First-principles data

Q: What does r2SCAN+rVV10 give for KAgTeI6 [P312, trigonal]?
A: The energy above hull is 58 meV/atom, the cohesive energy is 2.17 eV/atom, the density is 4.56 g/cm³ and the formation energy with spin-orbit coupling is -0.455 eV/atom.

Task: estimate the r²SCAN result for Al2(AsO4)(OH)3 [C2/m, monoclinic].
Answer: energy above hull 0.0 meV/atom, cohesive energy 4.87 eV/atom and density 3.05 g/cm³

Task: estimate the r2SCAN+rVV10 result for ordered KBr0.75Cl0.25 [Pm-3m, cubic].
Answer: energy above hull 7 meV/atom, cohesive energy 3.23 eV/atom and density 2.64 g/cm³

Task: estimate the r²SCAN result for LiCrSnS4 [Imma].
Answer: energy above hull 0.0 meV/atom, cohesive energy 3.86 eV/atom, density 3.67 g/cm³ and formation energy with spin-orbit coupling -0.979 eV/atom

Task: estimate the r2SCAN+rVV10 result for cadmium telluride [P4_2/mnm, tetragonal].
Answer: energy above hull 55 meV/atom, cohesive energy 2.38 eV/atom, density 5.47 g/cm³ and formation energy with spin-orbit coupling -0.454 eV/atom
In experiments on CdTe (F-43m), the cohesive energy is 96 kcal/mol (four-coordinate structure), the density is 5.85 g/cm³ (polycrystal, hot-pressed) and the formation enthalpy is -92.47 kJ/mol.

Q: What does r2SCAN+rVV10 give for Cs2KScAt6 [Fm-3m]?
A: The energy above hull is 55 meV/atom, the density is 5.37 g/cm³ and the formation energy with spin-orbit coupling is -1.251 eV/atom.

Q: What does r²SCAN give for MgAl10O16 [R3m, rhombohedral]?
A: The energy above hull is 30 meV/atom, the cohesive energy is 6.34 eV/atom and the density is 3.64 g/cm³.

Task: estimate the r2SCAN+rVV10 result for barium arsenide [P-3m1, trigonal].
Answer: energy above hull 25 meV/atom, cohesive energy 3.89 eV/atom and density 4.98 g/cm³
In the lab, Ba3As2 (phase not stated) shows a density of 4.1 g/cm³ (288 K).